DFT results

GGA-PBEsol run on rhombohedral ordered GeS₀.₂₅Se₀.₂₅Te₀.₅ (R3m) (remark: doubtful: it relaxed to a cell whose proportions differ from the given one's by over 8%) finished: lowest optical-branch frequency at the BZ center (negative for an imaginary mode) = -97.14 cm⁻¹
GGA-PBEsol run on orthorhombic ordered Mg₀.₇₅Zn₀.₂₅O (Pmm2), biaxially strained by +3% in the (001) plane finished: lowest optical-branch frequency at the BZ center (negative for an imaginary mode) = 110.1 cm⁻¹, orientation-averaged phonon thermal conductivity at 300 K = 17.74 W m⁻¹ K⁻¹, average κ_L at 300 K (isotopically pure) = 18.22 W m⁻¹ K⁻¹